Computed values

* Ga2TeSe2 (P1, #1), -2.4% isotropic strain within the (001) plane: HSE calculated band gap 1.98 eV
* GaIrSrO6 (P312, #149): GGA-PBEsol calculated band gap 0.00 eV
* InZn2F8 (P-1, #2): HSE calculated band gap 0.72 eV
* Th2Ga2O7 (Fd-3m, #227): HSE calculated band gap 4.53 eV
* CdBaO2 (P4/nmm, #129): mBJ calculated band gap 2.42 eV
* MoV3O6 (R3, #146): r2SCANh calculated band gap 1.15 eV
* Cs2HgI4 (P21/m): r2SCAN+rVV10 calculated band gap 2.23 eV
* Li2SiO3 (Cmc21): GW (G0W0 from r2SCAN) calculated band gap 8.98 eV
* CdAg2SiSe2S2 (C2, #5): HSE calculated band gap 1.72 eV
* AgRhMg2 (Fm-3m, #225): r²SCAN calculated band gap 0.00 eV
* HgGeSe (C2/m, #12): HSE calculated band gap 0.00 eV
* BiIn2SbTe6 (Pm): rVV10 calculated band gap 0.00 eV